{"compound": "SrAu3Al3", "space_group": "P21/m", "method": "r2SCAN", "energy above the convex hull [meV/atom]": 95, "cohesion energy [eV/atom]": 3.82, "density of states at the Fermi level [per eV per atom]": 0.36, "unenhanced Sommerfeld coefficient γ [mJ/(mol K²)]": 5.95, "ρ [g cm⁻³]": 8.61, "formation energy E_f calculated with spin–orbit coupling (SOC) [eV/atom]": -0.584}
{"compound": "NaLiCrCl6", "space_group": "P312", "method": "r2SCAN+U", "energy above the convex hull [meV/atom]": 88, "density of states at the Fermi level [per eV per atom]": 0.60, "unenhanced Sommerfeld coefficient γ [mJ/(mol K²)]": 12.69, "ρ [g cm⁻³]": 2.45}